First-principles data

r²SCAN, quasi-harmonic to first order predicts that BaCaLa2O2F6 in R3m has a mean linear thermal expansion at 300 K by r2SCAN of 16.6 10⁻⁶/K, a mean linear thermal expansion from 300 to 1000 K by r2SCAN of 17.7 10⁻⁶/K, a mean Grüneisen parameter at 300 K by r2SCAN of 1.96 and a thermal pressure coefficient at 300 K by r2SCAN of 4.43 MPa/K.
r²SCAN, quasi-harmonic to first order gives KNb3O8 in P21/c a mean linear thermal expansion at 300 K by r2SCAN of 9.2 10⁻⁶/K, a mean linear thermal expansion from 300 to 1000 K by r2SCAN of 10.1 10⁻⁶/K, a mean Grüneisen parameter at 300 K by r2SCAN of 0.83 and a thermal pressure coefficient at 300 K by r2SCAN of 1.97 MPa/K.